Simulation summary

Sr4Fe2Ti2O11 [Cmmm] / r2SCAN+U / computed band gap 2.39 eV
rubidium actinium tantalum oxide Rb₃Ac₂Ta₃O₁₂ [R3] / HSE06 / computed band gap 4.92 eV
2H-zinc sulfide, ε_biax = +3% in the (0001) plane / HSE06 / computed band gap 3.31 eV [observed: unstrained ZnS (2H, P63mc): band gap 3.91 eV (2 K, gap at Gamma)]
yttrium indium copper oxide Y₂InCu₃O₆ [C2/m] / LDA / computed band gap 1.88 eV
columbite-type magnesium metavanadate / HSE06 / computed band gap 3.55 eV
LiMo3Se3 [Pcca] / r2SCAN / computed band gap 0.29 eV
TaWAs4 [Cm] / rev-vdW-DF2 / computed band gap 0.00 eV
magnesium antimonide Mg₂Sb [P3̄m1] / HSE06 / computed band gap 0.28 eV
magnesium zinc selenide MgZnSe₂ [R3̄m] / r2SCAN+rVV10 / computed band gap 0.85 eV
CuSbS2 [Cmc21] / HSE06 / computed band gap 1.00 eV [observed: CuSbS2 (phase not stated): band gap 1.55 eV (300 K, indirect, optical absorption)]
gamma-sodium tetrafluoroberyllate [Pnma] / HSE06 / computed band gap 9.14 eV
PtS-type platinum(II) oxide / r2SCAN+rVV10 / computed band gap 0.00 eV [observed: PtO (phase not stated): band gap 1.3 eV (anodic passive film on the metal)]
Cs₂SCl₄ [P4/mmm] / PBE / computed band gap 2.08 eV
MnFeIr₂ intermetallic [P4/mmm] / PBE / computed band gap 0.00 eV
tungsten molybdenum telluride WMoTe₄ [Pm], ε_biax = +2% in the (001) plane / LDA / computed band gap 0.00 eV
PtHf2Se4S2 [P3m1] / HSE06 / computed band gap 1.02 eV
thallium titanium sulfide Tl₂TiS₃ [Cmcm] / HSE06 / computed band gap 1.53 eV
LiGaSi₂N₄ [Pmn2₁] / HSE06 / computed band gap 5.21 eV
GeF₃ [P2₁/m] / PBE0 / computed band gap 6.55 eV
Pb₂YSbO₆ [Fm3̄m] / DD-r2SCANH with spin-orbit coupling / computed band gap 3.73 eV
Ge2Si [I41/amd], +3% biaxial strain in the (001) plane / HSE06@PBE (remark: doubtful: a single step from semilocal orbitals may not be sound here) / computed band gap 0.19 eV
radium thorium oxide Ra₂ThO₄ [Pbam] / HSE06 / computed band gap 4.18 eV
indium nitride (InN) [Cmc2₁] / PBEsol / computed band gap 0.00 eV [observed: InN (phase not stated): band gap 0.7 eV (298 K, low doping, approximate)]
BaCeCl6 [R-3] / r2SCAN / computed band gap 1.84 eV